r2SCAN with the coupling to phonons gives YAlC [Cmcm] a Sommerfeld coefficient γ (r2SCAN, SOC-corrected where applicable) of 1.01 mJ/(mol K²). r2SCAN with the coupling to phonons predicts that V3BC2 [Cmcm] (spin-orbit: if heavy) has a Sommerfeld coefficient γ (r2SCAN, SOC-corrected where applicable) of 10.21 mJ/(mol K²). r2SCAN with the coupling to phonons gives Be17Ti2 [R-3m] (spin-orbit: if heavy) a Sommerfeld coefficient γ (r2SCAN, SOC-corrected where applicable) of 10.60 mJ/(mol K²). Eliashberg theory (on r2SCAN's linear response, with PBEsol's spin-orbit correction) predicts that La5ZnTe4 [I4/m] has a Sommerfeld coefficient γ (r2SCAN, SOC-corrected where applicable) of 13.34 mJ/(mol K²), a Tc (anisotropic Eliashberg, r2SCAN, any SOC correction included) of 0.0 K, an EPC constant λ of 0.232, a r2SCAN-based isotropic Migdal–Eliashberg critical temperature corrected for spin-orbit interaction where applicable of 0.0 K, an electron–phonon coupling constant times mean square phonon energy (r2SCAN, including any spin–orbit correction) of 33 meV² and a logarithmic average phonon frequency ω_log of 10.5 meV.